When trigonal gadolinium scandate (P3m1, #156) is calculated with MACE-MPA-0+D3(BJ) (machine-learned potential), the unit cell volume is 63.27 Å³ and the number of atoms in the cell is 5.
When trigonal Ta3Zr2CN4 (P3m1, #156) is calculated with BEEF-vdW, the cell volume V (Z = 1) is 116.8 Å³ and the volume per atom is 11.68 Å³.
We ran LDA on trigonal KTlHfF6 (P312, #149) and found that its volume of the conventional unit cell is 161.1 Å³ and its number of formula units Z is 1.
When orthorhombic Al3InP2AsSb (Pmm2, #25) is calculated with GFN1-xTB (tight binding), the volume of the unit cell is 185.8 Å³ and the number of formula units Z is 1.
When SO3Cl2 (P21) is calculated with rev-vdW-DF2, the volume of the conventional unit cell is 240.0 Å³ and the number of atoms in the cell is 12.
We ran GFN1-xTB (tight binding) on orthorhombic Ga5P3As2 (Imm2, #44) and found that its unit-cell volume is 460.3 Å³ and its number of formula units Z is 2.
When orthorhombic Ba5In4Te4S7 (Imm2, #44) is calculated with B3LYP, the unit cell volume (40 atoms) is 1371 Å³ and the volume per atom is 34.27 Å³.
When tetragonal Ba3Mg4La (P4/mmm, #123) is calculated with GGA-PBEsol, the cell volume V (8 atoms) is 292.3 Å³ and the volume per atom is 36.53 Å³.